Simulation summary

[PET-OMat-S (machine-learned potential)] tetragonal Co2NiIn3 (P4/mmm): compression modulus = 115 GPa
[r²SCAN+rVV10] orthorhombic Ti3GeO8 (C222): compression modulus = 203 GPa
[PET-OMat-S (machine-learned potential)] cubic IrCoCuAl (F-43m): compression modulus = 188 GPa
[N12] monoclinic Ba2SrPbTe4 (P2/m): compression modulus = 33 GPa
[PBEsol] Pd2AuZn3 (P4/mmm): compression modulus = 156 GPa
[r²SCAN] monoclinic La8RuAu2 (C2/m): compression modulus = 32 GPa
[r²SCAN] tetragonal Sr2H2ICl (P4mm): compression modulus = 30 GPa
[r²SCAN] monoclinic YPd4Pt (C2/m): compression modulus = 159 GPa